Simulation summary

Formula; Space group; Case; Method; Change in total cell magnetization due to one vacancy [Bohr magnetons]
ZnHfN2; P3m1; neutral Zn vacancy; DFT-r2SCAN; 0.00
rhombohedral Bi8S3; R-3m, rhombohedral; neutral Bi-site vacancy; r2SCAN+rVV10; 0.00
monoclinic NaBa2Cu3S5; C2/m, monoclinic; neutral Cu-site vacancy; DFT-r2SCAN; 0.00
monoclinic Na2Zn2Se3; C2/c, monoclinic; neutral Se-site vacancy; r2SCAN+rVV10; 0.00
orthorhombic RbKTa2Te2O12; Imm2, orthorhombic; neutral O-site vacancy; DFT-HSE06; 0.00
KBiS2; R-3m; neutral Bi vacancy; r2SCAN+rVV10; 1
orthorhombic CsInH4; Pnma, orthorhombic; neutral In-site vacancy; DFT-r2SCAN; 1